Formula & Space group & Functional & rms atomic displacement of vanadium per Cartesian direction at 0 K [angstrom] & rms atomic displacement of oxygen per Cartesian direction at 0 K [angstrom] & rms atomic displacement of hydrogen per Cartesian direction at 0 K [angstrom] \\
\hline
monoclinic VO(OH)2 (vanadyl hydroxide) & C2/c & r2SCAN+U+rVV10 & 0.039 & 0.058 & 0.122 \\